Simulation summary

## trigonal LiScSe2 (P-3m1, trigonal)
PET-OMAD-S (machine-learned potential) results
lowest optical phonon frequency at Γ (imaginary shown as negative): 127.3 cm-1

## In4Al2PSb5 (P3m1), +3% biaxial strain in the (0001) plane, other dimensions held
PBEsol results
lowest optical phonon frequency at Γ (imaginary shown as negative): 24.60 cm-1

## orthorhombic YSeI (Pmmn, orthorhombic), -2% (001) biaxial strain
optB88-vdW results
lowest optical phonon frequency at Γ (imaginary shown as negative): 40.52 cm-1

## Tl3InP2As2 (C2)
HSE06 results
lowest optical phonon frequency at Γ (imaginary shown as negative): 38.83 cm-1

## trigonal Cd3ZnS3Se (P3m1, trigonal)
LDA results
lowest optical phonon frequency at Γ (imaginary shown as negative): 29.57 cm-1

## trigonal Mg2Hg2S3Se (P3m1, trigonal)
PBEsol+D3 results
lowest optical phonon frequency at Γ (imaginary shown as negative): 15.97 cm-1

## trigonal W3MoS5Se3 (P3m1, trigonal), uniaxial strain ε = +1.6% along [11-20]
GFN1-xTB (tight binding) results
remark: doubtful: it relaxed to a cell whose proportions differ from the given one's by over 8%
lowest optical phonon frequency at Γ (imaginary shown as negative): 14.37 cm-1

## Cs2TaNbO6 (R3m)
PET-OMAD-S (machine-learned potential) results
lowest optical phonon frequency at Γ (imaginary shown as negative): 119.5 cm-1

## B2 MnPd (Pm-3m), -1.2% biaxial strain in the (001) plane
PBEsol results
remark: not the ground state
lowest optical phonon frequency at Γ (imaginary shown as negative): 204.5 cm-1

## hexagonal ZnSc4C2S (P-6m2, hexagonal)
PET-OMat-S (machine-learned potential) results
lowest optical phonon frequency at Γ (imaginary shown as negative): 85.79 cm-1

## monoclinic FrAgCu2Se2 (C2/m, monoclinic), -1% (010) biaxial strain
r²SCAN+D3(BJ) results
lowest optical phonon frequency at Γ (imaginary shown as negative): 45.93 cm-1
relative permittivity ε_r (electronic contribution, averaged over directions): 5.061
direction-averaged n(0): 2.250

## hexagonal Hf2ZnN (P63/mmc, hexagonal), at p = 6 GPa
PBEsol results
lowest optical phonon frequency at Γ (imaginary shown as negative): 50.41 cm-1

## cubic Mg4TeSe3 (Pm-3m, cubic), -2% (111) biaxial strain
PBEsol+D3(BJ)-ATM results
lowest optical phonon frequency at Γ (imaginary shown as negative): 48.19 cm-1

## RbAgTe (P63/mmc)
GAM results
lowest optical phonon frequency at Γ (imaginary shown as negative): 39.76 cm-1

## Rb2KAu3Sb2 (R-3m), at 2 GPa
PBEsol results
lowest optical phonon frequency at Γ (imaginary shown as negative): 35.00 cm-1

## K2O (P42/mnm)
PBEsol+D3(BJ) results
lowest optical phonon frequency at Γ (imaginary shown as negative): -28.30 cm-1

## orthorhombic Sc9Hf2Zr (Immm, orthorhombic), -2.25% strain along the [010] axis, no transverse cell relaxation
SevenNet-0 (machine-learned potential) results
lowest optical phonon frequency at Γ (imaginary shown as negative): 50.59 cm-1

## orthorhombic CsNiS2 (Immm, orthorhombic)
PET-OMat-S (machine-learned potential) results
lowest optical phonon frequency at Γ (imaginary shown as negative): 10.17 cm-1

## NiCu2Al (I4/mmm)
PBEsol results
lowest optical phonon frequency at Γ (imaginary shown as negative): 165.1 cm-1
e-ph resistivity at 300 K (I ∥ ab): 6.023 μΩ·cm
300 K lattice-scattering resistivity along c: 6.452 μΩ·cm
electron-phonon coupling strength λ: 0.262
conduction-electron mean free path at 300 K: 12.86 nm

## half-Heusler ScPtSb (F-43m)
PBEsol results
lowest optical phonon frequency at Γ (imaginary shown as negative): 158.0 cm-1
direction-averaged lattice contribution to the thermal conductivity at 300 K: 13.20 W/m-K
directionally averaged lattice thermal conductivity at 300 K without isotope scattering: 13.29 W/m-K

## monoclinic Nb5Ta (C2/m, monoclinic)
PET-OMAD-S (machine-learned potential) results
lowest optical phonon frequency at Γ (imaginary shown as negative): 96.13 cm-1

## tetragonal K2Ca2BiAs (P4mm, tetragonal), +0.75% (001) biaxial strain
r2SCAN results
lowest optical phonon frequency at Γ (imaginary shown as negative): 42.29 cm-1
relative permittivity ε_r (electronic contribution, averaged over directions): 5.747
direction-averaged n(0): 2.397

## orthorhombic MgLaNO (Pmc21, orthorhombic)
r2SCAN results
lowest optical phonon frequency at Γ (imaginary shown as negative): 88.61 cm-1

## Ca2STe (P4/mmm)
PBEsol results
lowest optical phonon frequency at Γ (imaginary shown as negative): 67.12 cm-1

## rhombohedral ScZn3AlO6 (R3m, rhombohedral)
PBEsol results
lowest optical phonon frequency at Γ (imaginary shown as negative): 60.51 cm-1
relative permittivity ε_r (electronic contribution, averaged over directions): 4.221
direction-averaged n(0): 2.055
birefringence Δn (n_e − n_o): -0.040

## L10 CoPt (P4/mmm, tetragonal), +2.4% strain along the [110] axis, no transverse cell relaxation
MACE-MPA-0 (machine-learned potential) results
lowest optical phonon frequency at Γ (imaginary shown as negative): 132.1 cm-1

## MgCdSe2 (P-4m2)
r2SCAN results
lowest optical phonon frequency at Γ (imaginary shown as negative): 40.54 cm-1

## ReFe2Ni (P4/mmm), at 2.5 GPa
PBEsol results
remark: doubtful: it relaxed to a cell whose proportions differ from the given one's by over 8%
lowest optical phonon frequency at Γ (imaginary shown as negative): 109.7 cm-1

## O1-NiO2 (P-3m1), +4.5% shear strain between [11-20] and [0001]
MACE-MPA-0+D3(BJ) (machine-learned potential) results
remark: doubtful: it relaxed to a cell whose proportions differ from the given one's by over 8%
lowest optical phonon frequency at Γ (imaginary shown as negative): 432.1 cm-1

## trigonal Cd4Sn2SeTe5 (P3m1, trigonal)
MACE-MPA-0 (machine-learned potential) results
lowest optical phonon frequency at Γ (imaginary shown as negative): 11.24 cm-1

## tetragonal IrPdGe4 (P4/mmm, tetragonal)
HSE06 results
lowest optical phonon frequency at Γ (imaginary shown as negative): 94.57 cm-1

## monoclinic CdTa2O6 (C2/m, monoclinic)
PBEsol results
lowest optical phonon frequency at Γ (imaginary shown as negative): 79.31 cm-1
relative permittivity ε_r (electronic contribution, averaged over directions): 4.525
direction-averaged n(0): 2.127